Computed values

1. InCrO4F(20-1) surface (space group C2/m, #12), terminated by O over F, from the bulk band edges: r2SCAN surface electron affinity 5.71 eV
2. eitelite Na2Mg(CO3)2(01-15) surface, terminated by O over O and O, from the bulk band edges: HSE06 surface electron affinity 0.77 eV
3. BaCoF5 (space group P212121), (001) surface, ending in 2 F over BaF, from the bulk band edges: r²SCAN+U surface electron affinity 4.66 eV
4. alpha-MnMoO4-type CrVO4 (space group C2/m), (001) surface, ending in O (out of CrO) over V, from the bulk band edges: r²SCAN+U surface electron affinity 5.47 eV